Simulation summary

hexagonal Sr-Pt-Ag compound SrPt₂Ag₃ (space group P6/mmm, #191) by r2SCAN+SOC → volume of the unit cell (Z = 1) 120.9 Å³
tetragonal Rb₂BaNp₂O₇ (rubidium barium neptunium oxide) (space group I4/mmm, #139) by r²SCAN → volume of the unit cell 433.0 Å³, number of atoms in the cell 24, volume per atom 18.04 Å³